Crystal & Space group & Method & Result \\
\hline
Pd6Pt & C2/m & GFN1-xTB (tight binding) & unit-cell volume (Z = 2) 224.7 Å³ \\
sodium lead zinc sulfide Na$_{2}$PbZn$_{2}$S$_{4}$ & C2/m & PBEsol & unit-cell volume 409.5 Å³; number of atoms in the cell 18; volume per atom 22.75 Å³ \\
molybdenum platinum boride Mo$_{2}$PtB$_{2}$ & Immm & r2SCAN+SOC & unit-cell volume (10 atoms) 114.4 Å³; volume per atom 11.44 Å³ \\
Li$_{4}$GeO$_{4}$ & Cmcm & r2SCAN+rVV10 & unit-cell volume 338.8 Å³; number of atoms in the cell 36; volume per atom 9.410 Å³ \\
LiOH & P4/nmm & r2SCAN & unit-cell volume (Z = 2) 52.74 Å³ \\
Cs$_{2}$SnGeBr$_{4}$Cl$_{2}$ & Pmmm & PBE+D3 & unit-cell volume 358.4 Å³; number of atoms in the cell 10; volume per atom 35.84 Å³ \\
intermetallic Mo$_{3}$Rh$_{2}$Cu$_{3}$ & R32 & PBEsol & unit-cell volume (hexagonal axes) 327.7 Å³; number of formula units Z 3 \\
HgMgSeTe & Pmn2$_{1}$ & SevenNet-l3i5 (machine-learned potential) & unit-cell volume 256.2 Å³; number of formula units Z 2; volume per atom 32.03 Å³ \\
fcc Pt & - & r2SCAN+SOC & unit-cell volume (4 atoms) 61.21 Å³ \\
lead gold bismuth selenide PbAuBiSe$_{3}$ & P2$_{1}$/m & PBEsol & unit-cell volume (Z = 2) 320.2 Å³ \\
V$_{3}$C$_{2}$N & C2/m & PET-OMAD-S (machine-learned potential) & unit-cell volume (Z = 2) 103.8 Å³ \\
HfTiCSi & R3m & CHGNet 0.3.0 (machine-learned potential) & unit-cell volume (hexagonal axes, Z = 3) 173.7 Å³ \\